DFT results

formula & space group & system & theory & effective mass of electrons [mₑ] & experimental value \\
\hline
InAlSb2 & P-4m2 & - & DFT-r2SCAN & 0.06 & - \\
ordered In$_{0.5}$Al$_{0.5}$N & R3m & -3% (0001) biaxial strain & DFT-PBEsol & 0.14 & - \\
B1 rubidium fluoride & - & pressure: 3 GPa & DFT (LDA) & 0.44 & - \\
ordered Ga$_{0.5}$Al$_{0.5}$N & R3m & -1.6% (0001) biaxial strain & rev-vdW-DF2 & 0.24 & - \\
ordered Ga$_{0.8}$Al$_{0.2}$As & Imm2 & - & DFT-PBEsol & 0.04 & - \\
LaAcO$_{2}$Te & Cmmm & - & DFT-r2SCAN & 0.66 & - \\
rutile-type silicon(IV) oxide & - & pressure: 8 GPa & DFT-PBEsol & 0.46 & SiO2 (amorphous): electron mass 0.5 m_e (film, tunnelling effective mass, thermally grown thin oxide, Fowler-Nordheim tunnelling) \\
K$_{2}$RhGaH$_{6}$ & Fm$\bar{3}$m & - & DFT-r2SCAN & 0.30 & - \\